First-principles data

| Compound | Space group | Theory | Remark | Result |
|---|---|---|---|---|
| Sc3Co7B2 | R-3m | r²SCAN | - | volume of the unit cell (hexagonal axes, 36 atoms) 430.6 Å³ |
| Fr2NpS3 | C2/c, no. 15 | r2SCAN+rVV10 | - | volume of the unit cell (Z = 4) 896.2 Å³ |
| InTi4N5 | R-3m | r²SCAN | - | volume of the unit cell (hexagonal axes, 30 atoms) 303.3 Å³; volume per atom 10.11 Å³ |
| CuBe2GaS4 | I-42m, no. 121 | r2SCAN+rVV10 | - | volume of the unit cell 260.5 Å³; number of formula units Z 2; volume per atom 16.28 Å³ |
| Sb3Ga2PAs4 | Imm2, no. 44 | HSE06 | - | volume of the unit cell 544.3 Å³; number of formula units Z 2 |
| YTeI | Pmmn, no. 59 | r2SCAN+rVV10 | - | volume of the unit cell 228.4 Å³; number of atoms in the cell 6 |
| Sn2Cd4Se3Te3 | Cm, no. 8 | r²SCAN | - | volume of the unit cell 787.2 Å³; number of atoms in the cell 24 |
| LiSb2S4 | Fd-3m, no. 227 | r2SCAN+rVV10 | - | volume of the unit cell (Z = 8) 1298 Å³; volume per atom 23.17 Å³ |
| CaIn2As2 | P6_3/mmc, no. 194 | r2SCAN+rVV10 | - | volume of the unit cell (Z = 2) 264.5 Å³ |
| NiFe2VO6 | P21 | r²SCAN | - | volume of the unit cell 197.0 Å³; number of formula units Z 2 |
| MgNiSi | P6_3mc, no. 186 | r²SCAN | - | volume of the unit cell (6 atoms) 83.28 Å³ |
| Zr2SiPS2 | P-4m2, no. 115 | r2SCAN+rVV10 | - | volume of the unit cell 101.0 Å³; number of atoms in the cell 6; volume per atom 16.84 Å³ |
| BaSr5Ga6 | Cm, no. 8 | GGA-PBEsol | - | volume of the unit cell (Z = 2) 807.5 Å³; volume per atom 33.65 Å³ |
| TaV5 | C2/m, no. 12 | r²SCAN | - | volume of the unit cell 169.3 Å³; number of atoms in the cell 12 |
| Rb4H3I | Pm-3m, no. 221 | LDA | - | volume of the unit cell (8 atoms) 274.0 Å³ |
| BeGaF5 | C2/c, no. 15 | r²SCAN | - | volume of the unit cell (28 atoms) 336.0 Å³ |
| FeVO4 | C2/m, no. 12 | GGA-PBEsol | not the ground state; doubtful | volume of the unit cell 266.9 Å³; number of formula units Z 4 |
| Li2MgSnGe2 | R3m, no. 160 | PET-MAD-S 1.6 (machine-learned potential) | - | volume of the unit cell (hexagonal axes) 379.7 Å³; number of formula units Z 3 |
| ZrPb | Cmcm | rev-vdW-DF2 | - | volume of the unit cell (8 atoms) 197.3 Å³; volume per atom 24.66 Å³ |
| LaLuCd2 | Fm-3m, no. 225 | r²SCAN | - | volume of the unit cell 440.5 Å³; number of formula units Z 4 |
| CrMn2I6 | C2/m, no. 12 | r2SCAN+rVV10 | - | volume of the unit cell 603.1 Å³; number of formula units Z 2 |
| NbV2P | Cmcm, no. 63 | r²SCAN | - | volume of the unit cell (Z = 4) 223.9 Å³; volume per atom 13.99 Å³ |
| Ca3Ag2Ga | P4/mmm, no. 123 | HSE06 | - | volume of the unit cell (6 atoms) 155.2 Å³; volume per atom 25.87 Å³ |
| cubic perovskite NaTaO3 | - | r²SCAN | - | volume of the unit cell (Z = 1) 61.59 Å³ |